First-principles data

Calculations on CsSrPuBr6 (P-31c) with r2SCAN+U yield a 5p-projected electron count per Cs site in the occupied bands of 6.0, an occupied Cs 5p band centre relative to the VBM of -7.34 eV, a 6d-projected electron count per Pu site in the occupied bands of 1.8, a 5f-projected electron count per Pu site in the occupied bands of 5.2, an occupied Pu 5f band centre relative to the VBM of -0.56 eV and a 4p-projected electron count per Br site in the occupied bands of 5.5.

Calculations on BaCo(CO₃)₂ (P1̄) with r2SCAN+U yield a 5p-projected electron count per Ba site in the occupied bands of 6.0, an occupied Ba 5p band centre relative to the VBM of -11.10 eV, a 3d-projected electron count per Co site in the occupied bands of 7.2, an occupied Co 3d band centre relative to the VBM of -2.45 eV, a 2p-projected electron count per C site in the occupied bands of 1.4 and an occupied C 2p band centre relative to the VBM of -6.56 eV.